DFT results

formula, symmetry, method, remark, result
Sr2SbBr, I41/amd, vdW-DF2, -, unit cell volume (16 atoms) 612.9 Å³; volume per atom 38.31 Å³
As3Se4, R-3m, rev-vdW-DF2, -, unit cell volume (hexagonal axes) 486.5 Å³; number of atoms in the cell 21
YNiAl2, Cmcm, r²SCAN+rVV10, -, volume of the unit cell (16 atoms) 281.4 Å³
Ir2AgAuSn8, I4/mmm, MACE-MPA-0 (machine-learned potential), -, conventional cell volume (Z = 2) 576.5 Å³
Ga2AsN, Cm, rev-vdW-DF2, -, volume of the conventional unit cell 397.4 Å³; number of formula units Z 6
MoN (molybdenum mononitride), P63/mmc, r²SCAN, -, conventional cell volume (Z = 4) 79.89 Å³
HfWO4, P2/c, r²SCAN, -, volume of the unit cell 142.6 Å³; number of formula units Z 2
CaZrSiGeO7, P1, rigid-ion Morse (force field), -, volume of the unit cell (11 atoms) 144.4 Å³; volume per atom 13.12 Å³
Y2CuGa, P4/mmm, r²SCAN, -, volume of the unit cell 87.44 Å³; number of formula units Z 1; volume per atom 21.86 Å³
VFe2Ni2, C2/m, GGA-PBEsol, not the ground state; doubtful, conventional cell volume 109.4 Å³; number of formula units Z 2; volume per atom 10.94 Å³
HfTiVSe6, Cm, r²SCAN+D3(BJ), -, unit cell volume (Z = 2) 403.9 Å³
In8Tc(PF6)7F6, P-1, HSEsol, -, cell volume V 1025 Å³; number of atoms in the cell 64
Cs3Au3Sb2, R-3m, r²SCAN, -, conventional cell volume (hexagonal axes) 907.4 Å³; number of atoms in the cell 24
TiSiO4, F-43m, MACE-MPA-0 (machine-learned potential), -, cell volume (24 atoms) 501.0 Å³; volume per atom 20.87 Å³
ordered In0.75Ga0.25P, P3m1, HSE, -, volume of the conventional unit cell 194.9 Å³; number of atoms in the cell 8; volume per atom 24.36 Å³
Na2PtPaO6, R-3, r²SCAN, -, "unit-cell volume (hexagonal axes, Z = 3) 389.7 Å³"
Hf3Ni2PtZn3, P-62m, r²SCAN, -, unit-cell volume 141.6 Å³; number of atoms in the cell 9
Y2Zn5Al3, P-4m2, r²SCAN, -, volume of the conventional unit cell (Z = 1) 182.9 Å³
YTi2Ir2, I4/mmm, r²SCAN, -, volume of the unit cell 191.8 Å³; number of formula units Z 2
Fe2B2O5 (iron pyroborate), P-1, r²SCAN+U, -, unit cell volume (18 atoms) 182.3 Å³
Ti4C3N, Pm-3m, HISS, -, volume of the conventional unit cell 77.51 Å³; number of formula units Z 1
Sr2Sc2Si2O, I4/mmm, r²SCAN, -, conventional cell volume (Z = 2) 313.9 Å³; volume per atom 22.42 Å³
SrPdO3, C2/m, LDA, -, cell volume V (Z = 4) 256.9 Å³
FeNi3, I4/mmm, CHGNet 0.3.0 (machine-learned potential), -, unit cell volume 87.60 Å³; number of atoms in the cell 8